Computed values

Within MACE-MPA-0 (machine-learned potential), HfZrNb2O8 (space group C222) is found to have a conventional cell volume (24 atoms) of 333.2 Å³.

Within DFT (PBEsol), TiMoCo10 (space group R-3) is found to have a unit-cell volume (hexagonal axes) of 392.9 Å³ and a number of atoms in the cell of 36.

Within PET-OMat-S (machine-learned potential), PbZn3SeSTe2 (space group Cm) is found to have a volume of the conventional unit cell of 451.3 Å³ and a number of formula units Z of 2.

BaSeI (space group Immm) was studied in DFT (PBEsol), where its conventional cell volume (Z = 4) equals 470.7 Å³.

Cu2MoO5 (space group C2/m) was studied in hybrid DFT (HSE06), where its unit-cell volume equals 441.0 Å³ and its number of formula units Z equals 4.

Within PET-OMat-S (machine-learned potential), MgHg3Se4 (space group Pm-3m) is found to have a unit cell volume of 190.1 Å³ and a number of formula units Z of 1.

Within DFT (PBE), Ca2Be2TiN4 (space group P21/m) is found to have a volume of the conventional unit cell of 214.9 Å³ and a number of formula units Z of 2.

trizinc diarsenide (Zn3As2) (space group Pn-3m) was studied in PET-OMat-S (machine-learned potential), where its unit cell volume (Z = 2) equals 212.3 Å³ and its volume per atom equals 21.23 Å³.

Within DFT (r2SCAN), Al2HfN (space group Immm) is found to have a cell volume V (8 atoms) of 113.4 Å³.

Within DFT (r2SCAN), NbVAu8 (space group Cmmm) is found to have a volume of the conventional unit cell of 345.1 Å³ and a number of atoms in the cell of 20.

Within DFT (PBEsol), YTaW4 (space group F-43m) is found to have a cell volume of 436.2 Å³ and a number of formula units Z of 4.

MgCu2-type LuAl2 was studied in PET-OMAD-S (machine-learned potential), where its unit-cell volume equals 451.6 Å³ and its number of atoms in the cell equals 24.

Mg5HgO6 (space group P-6m2) was studied in DFT (LDA), where its unit cell volume equals 144.9 Å³ and its number of formula units Z equals 1.

LaFeS3 (space group Pm-3m) was studied in DFT (PBEsol), where its conventional cell volume (Z = 1) equals 91.45 Å³.

K2LaBiTe4 (space group P2/m) was studied in DFT (PBEsol), where its unit cell volume equals 295.3 Å³ and its number of formula units Z equals 1.

Within DFT (r2SCAN), TiCr2In (space group P4mm) is found to have a conventional cell volume (8 atoms) of 130.6 Å³.